* BaCu2S2 (Pnma, no. 62), electrons: r²SCAN+SOC Seebeck coefficient at 900 K (doping 1e+18 per cm³) -674 μV/K, Seebeck coefficient at 900 K (doping 1e+19 per cm³) -478 μV/K, Seebeck coefficient at 900 K (doping 1e+20 per cm³) -281 μV/K, Seebeck coefficient at 900 K (doping 1e+21 per cm³) -91 μV/K
* hcp CrH: BEEF-vdW formation energy 0.10 eV per atom; vs expt.: formation enthalpy -6 kJ/mol (298 to 423 K)
* CmTiO3Cl (C2/m): r²SCAN shifted to the HSE06 gap refractive index at 589 nm (along b) 2.09, refractive index at 589 nm (at 44° from c) 2.09, refractive index at 589 nm (at 27° from a) 2.13
* TeSe (P1, no. 1), N on the Se site, 1a site (0.73, 0.77, 0.84), most favorable growth conditions for the defect: r²SCAN+rVV10 with HSE06 band edges formation energy with Fermi level in mid gap 3.39 eV
* TiRe(100) deposited on rock-salt NbN(100): r²SCAN+rVV10 work of separation 6.90 J/m², shortest distance across 2.10 Å, contact potential 1.01 eV
* Rb2KInF6 (I4/m): r²SCAN+SOC valence spin splitting 0.00 meV, valence spin splitting coefficient α 0.00 eV Å, conduction spin splitting 0.00 meV, conduction spin splitting coefficient α 0.00 eV Å
* CsTlGa2Cl8 (R-3, no. 148): r²SCAN+rVV10 distance to the next valence band 0.44 eV
* In0.3125Ga0.6875As0.625Sb0.375/InAs0.8125Sb0.1875 interface grown on InAs(001): HSE06+SOC electron barrier from the first layer into the second -0.244 eV, hole barrier from the first layer into the second 0.132 eV, calculated first layer's gap 0.224 eV, calculated second layer's gap 0.112 eV
* SrN2I2 (C2/m, no. 12): r²SCAN+rVV10 hole density of states mass 4.7 m_e, effective density of valence states at 300 K 2.6e+20 per cm³, distance to the next valence band 0.01 eV
* BaRh6As4 (P-6m2): r²SCAN mean Bader basin volume (Ba) 21.0 Å³, mean Bader basin volume (Rh) 16.1 Å³, mean Bader basin volume (As) 15.4 Å³
* CsLuTe2 (R-3m, no. 166): PBEsol formation energy -1.32 eV per atom
* PtGeO4 (C2/m): r²SCAN+rVV10 hole density of states mass 5.0 m_e, effective density of valence states at 300 K 2.8e+20 per cm³, distance to the next valence band 0.43 eV
* AgAlSiO4 (I-4, no. 82): PET-OMAD-S (machine-learned potential) bulk modulus 79 GPa
* NaErS2(0001) with a Pt(110) overlayer, coincidence cell 3: r²SCAN+rVV10 with HSE06 band edges (remark: this method failed a lab check: a barrier's change between two metals on one substrate; 4f levels left out) electron barrier 1.30 eV, hole barrier 1.84 eV
* VPt6Au (P4/mmm, no. 123): r²SCAN elastic constant (C11) 329 GPa, elastic constant (C12) 215 GPa, elastic constant (C13) 198 GPa, elastic constant (C33) 320 GPa, elastic constant (C44) 79.7 GPa, elastic constant (C66) 110 GPa
* Tl2PbTa2O7 (I4/mmm, no. 139): r²SCAN volume 15.3 Å³ per atom